Computed values

* Si₀.₄₄B₀.₄Al₀.₁₆O₁.₁₁N₀.₄₁ glass: r²SCAN with HSE06's shift (remark: a learned potential made the glass) calculated E_g (Tauc) 5.671 eV, index of refraction at 633 nm 1.635
* NpFrBr₆ [R3̄m, No. 166]: r²SCAN+U net magnetization 0.00 μB/atom
* In₂PdSr₃ [Pnma, No. 62]: r2SCAN average Bader volume of Sr 23.9 Å³, average Bader volume of Pd 33.2 Å³, average Bader volume of In 49.4 Å³
* Sc₂Zn₂O₅ [R3m, No. 160], temperature: 600 K: r2SCAN median mean free path of heat carriers 13 nm, v_median of heat-carrying phonons 3.2 km/s, median lifetime of heat-carrying phonons 4.6 ps